RuCo8 (I4/mmm); r²SCAN; unit cell volume (Z = 2): 203.6 Å³; volume per atom: 11.31 Å³
ZrTaNb (I4mm); AM05; unit cell volume (6 atoms): 114.5 Å³
La6Ir3Sn (I4/mcm); r²SCAN; unit cell volume: 2251 Å³; number of formula units Z: 8
MnFe (P-6m2); GGA-PBEsol; unit cell volume: 20.06 Å³; number of formula units Z: 1; volume per atom: 10.03 Å³